{"formula": "kyanite-type Al₂GeO₅", "case": "Ga-for-Ge substitution, site 2i at 0.21 0.7 0.07", "xc": "HSE06", "remark": "further charges may be stable", "transition level above valence band (0/-1) [eV]": 1.08, "transition level below conduction band (0/-1) [eV]": 4.96}
{"formula": "HfS₂", "sg": "R3̄m", "case": "F-for-S substitution", "xc": "HSE06", "transition level above valence band (+1/0) [eV]": 1.76, "transition level below conduction band (+1/0) [eV]": 0.02}
{"formula": "AgMg₂GaTe₄", "sg": "I4̄2m", "case": "vacant Te site", "xc": "DD-RSH-CAM", "transition level above valence band (+2/0) [eV]": 1.08, "transition level below conduction band (+2/0) [eV]": 1.59}
{"formula": "ordered In₀.₂₅Al₀.₇₅P", "sg": "P4̄3m", "case": "vacant Al site", "xc": "HSE06", "transition level above valence band (+3/+1) [eV]": 0.64, "transition level below conduction band (+3/+1) [eV]": 1.76, "transition level above valence band (+1/-2) [eV]": 1.35, "transition level below conduction band (+1/-2) [eV]": 1.06, "transition level above valence band (-2/-3) [eV]": 1.61, "transition level below conduction band (-2/-3) [eV]": 0.80}
{"formula": "2H-WSe₂", "case": "O-for-Se substitution adjacent to a Re-for-W substitution", "xc": "r2SCAN", "transition level above valence band (+1/0) [eV]": 0.80, "transition level above valence band (0/-1) [eV]": 1.22}
{"formula": "ordered Mg₀.₇₅Hg₀.₂₅S", "sg": "P4̄3m", "case": "vacant S site", "xc": "r2SCAN with HSE06 band edges", "remark": "further charges may be stable", "transition level above valence band (+2/0) [eV]": 1.46, "transition level below conduction band (+2/0) [eV]": 1.52}
{"formula": "tetragonal In₂S₃", "case": "Sn-for-In substitution, site 8c at 0 0 0", "xc": "HSE06", "remark": "further charges may be stable", "transition level above valence band (+1/0) [eV]": 1.85, "transition level below conduction band (+1/0) [eV]": 0.02}
{"formula": "HgIn4As4Se", "sg": "R3m", "case": "N on Se's site", "xc": "r2SCAN+rVV10 with HSE06 band edges", "transition level above valence band (0/-1) [eV]": 0.03, "transition level below conduction band (0/-1) [eV]": 0.27}
{"formula": "ordered MgTe₀.₅Se₀.₅", "sg": "Cm", "case": "vacant Se site, site 2a at 0.93 0 0.29", "xc": "HSE06", "transition level above valence band (+2/0) [eV]": 1.52, "transition level below conduction band (+2/0) [eV]": 1.50, "transition level above valence band (0/-1) [eV]": 2.80, "transition level below conduction band (0/-1) [eV]": 0.22}
{"formula": "CaGe2O5", "sg": "P-1", "case": "Ca on Ge's site, site 1a at 0 0 0", "xc": "r2SCAN with HSE06 band edges", "transition level above valence band (-1/-2) [eV]": 2.12, "transition level below conduction band (-1/-2) [eV]": 2.50}
{"formula": "RbNbO₃", "sg": "P4mm", "case": "O self-interstitial", "xc": "r2SCAN with HSE06 band edges", "remark": "further charges may be stable", "transition level above valence band (0/-2) [eV]": 1.85, "transition level below conduction band (0/-2) [eV]": 1.22}
{"formula": "RbPt₂S₃", "sg": "R3̄m", "case": "vacant Rb site", "xc": "r2SCAN with HSE06 band edges", "remark": "further charges may be stable", "transition level above valence band (0/-1) [eV]": 0.21, "transition level below conduction band (0/-1) [eV]": 1.95}